Calculated properties

Crystal, Symmetry, Method, Calculated band gap [eV]
rhombohedral KAcPo2, #166, HSE06, 2.20
monoclinic LiAgAsCl6, #5, HSE06, 0.00
orthorhombic K4ZnW3O12, #19, HSE06, 6.07
triclinic C16H14N2NiO5, #2, HSE06, 3.45